Calculated properties

- Ti3SiC (Pm-3m): r²SCAN volume of the conventional unit cell 69.59 Å³, number of atoms in the cell 5, volume per atom 13.92 Å³
- Ge₄IrLa₂Rh₃ (P4̄m2): r²SCAN volume of the conventional unit cell (10 atoms) 186.0 Å³